Calculated properties

When Al2AsI in Cm is calculated with rVV10, the unit cell volume (24 atoms) is 703.8 Å³.